Computed values

Within PET-OMat-S (machine-learned potential), AgIr2Cu21 in P2/m is found to have a cell volume V of 296.7 Å³ and a number of formula units Z of 1. In4Al2N5As in P3m1 was studied in r²SCAN, where its unit cell volume equals 188.0 Å³, its number of atoms in the cell equals 12 and its volume per atom equals 15.67 Å³. Within AFQMC, B3 BeSe is found to have a unit cell volume of 135.3 Å³ and a number of atoms in the cell of 8. Within r2SCAN+D4, TeSO5 in P-1 is found to have a unit-cell volume (Z = 8) of 754.9 Å³. Within AM05, B1 CaS is found to have a volume of the conventional unit cell of 180.8 Å³, a number of formula units Z of 4 and a volume per atom of 22.60 Å³. delta-HfN was studied in RPBE, where its volume of the conventional unit cell (Z = 4) equals 94.81 Å³. SnZnO2 in P3m1 was studied in MACE-MPA-0 (machine-learned potential) (remark: doubtful: it relaxed to a cell whose proportions differ from the given one's by over 8%), where its unit cell volume (Z = 3) equals 207.5 Å³. Within r²SCAN, K5Te in Pmmn is found to have a volume of the conventional unit cell of 738.8 Å³ and a number of atoms in the cell of 12.